DFT results

- rhombohedral InPbCl₃ (R3̄, rhombohedral): r²SCAN shifted to the HSE06 gap + spin-orbit coupling zero-frequency electronic refractive index 2.19, electronic part of the relative permittivity (ε_el) 4.78, refractive index n (λ = 589 nm) 2.34, birefringence in the long-wavelength limit 0.085, birefringence at 589 nm 0.151, Abbe number V_d 7.6
- KGaPaCl6 (P-31c): r²SCAN+rVV10 shifted to the HSE06 gap zero-frequency electronic refractive index 1.70, electronic part of the relative permittivity (ε_el) 2.87, refractive index n (λ = 589 nm) 1.72, birefringence in the long-wavelength limit 0.049, birefringence at 589 nm 0.054, Abbe number V_d 38
- monoclinic YLa₂Tl₃S₆ (C2/m, monoclinic): r²SCAN+rVV10 shifted to the HSE06 gap zero-frequency electronic refractive index 2.54, electronic part of the relative permittivity (ε_el) 6.43, refractive index n (λ = 589 nm) 2.71, birefringence in the long-wavelength limit 0.030, birefringence at 589 nm 0.040, direct absorption onset at α = 1 μm⁻¹ 3.27 eV
- vacancy-ordered double perovskite N₂H₈TeBr₆: r²SCAN+rVV10 shifted to the HSE06 gap zero-frequency electronic refractive index 2.23, electronic part of the relative permittivity (ε_el) 4.97, refractive index n (λ = 589 nm) 2.47, direct absorption onset at α = 1 μm⁻¹ 2.69 eV, theoretical absorption onset energy minus bandgap 0.36 eV, direct absorption onset at α = 10 μm⁻¹ 2.83 eV
- A-type europium(III) oxide (P3̄m1, trigonal): r²SCAN shifted to the HSE06 gap zero-frequency electronic refractive index 2.15, electronic part of the relative permittivity (ε_el) 4.64, refractive index n (λ = 589 nm) 2.26, birefringence in the long-wavelength limit 0.022, birefringence at 589 nm 0.006, Abbe number V_d 11 [expt.: Eu2O3 (B, C2/m): refractive index = 2.07 (at 589 nm); Eu2O3 (Ia-3): electronic permittivity = 4.4 (from n squared)]
- monoclinic BeBiCsS₃ (P2₁/m, monoclinic): r²SCAN+rVV10 shifted to the HSE06 gap zero-frequency electronic refractive index 2.41, electronic part of the relative permittivity (ε_el) 5.83, refractive index n (λ = 589 nm) 2.59, birefringence in the long-wavelength limit 0.235, birefringence at 589 nm 0.315, Abbe number V_d 9.8
- monoclinic TiZrLi₄O₆ (C2, monoclinic): r²SCAN shifted to the HSE06 gap zero-frequency electronic refractive index 1.97, electronic part of the relative permittivity (ε_el) 3.89, refractive index n (λ = 589 nm) 2.01, birefringence in the long-wavelength limit 0.094, birefringence at 589 nm 0.103, Abbe number V_d 33
- hexagonal MoK₆P₄ (P6₃mc, hexagonal): r²SCAN+rVV10 shifted to the HSE06 gap zero-frequency electronic refractive index 2.50, electronic part of the relative permittivity (ε_el) 6.27, refractive index n (λ = 589 nm) 3.38, birefringence in the long-wavelength limit 0.044, birefringence at 589 nm 0.520, direct absorption onset at α = 1 μm⁻¹ 1.64 eV
- tetragonal SnCs₂I₂Cl₄ (I4/mmm, tetragonal): r²SCAN+rVV10 shifted to the HSE06 gap zero-frequency electronic refractive index 1.90, electronic part of the relative permittivity (ε_el) 3.60, refractive index n (λ = 589 nm) 1.98, birefringence in the long-wavelength limit 0.123, birefringence at 589 nm 0.176, direct absorption onset at α = 1 μm⁻¹ 2.55 eV
- monoclinic Sr₅Na₂Cl₁₂ (C2/m, monoclinic): r²SCAN+rVV10 shifted to the HSE06 gap zero-frequency electronic refractive index 1.65, electronic part of the relative permittivity (ε_el) 2.73, refractive index n (λ = 589 nm) 1.67, birefringence in the long-wavelength limit 0.016, birefringence at 589 nm 0.017, Abbe number V_d 48
- triclinic C₁₂H₈F₁₂I₂N₂ (P1̄, triclinic): r²SCAN+rVV10 shifted to the HSE06 gap zero-frequency electronic refractive index 1.62, electronic part of the relative permittivity (ε_el) 2.62, refractive index n (λ = 589 nm) 1.64, birefringence in the long-wavelength limit 0.213, birefringence at 589 nm 0.233, Abbe number V_d 43
- CsMoO2(PO4) (Fddd): r²SCAN shifted to the HSE06 gap zero-frequency electronic refractive index 1.84, electronic part of the relative permittivity (ε_el) 3.40, refractive index n (λ = 589 nm) 1.89, birefringence in the long-wavelength limit 0.078, birefringence at 589 nm 0.088, Abbe number V_d 27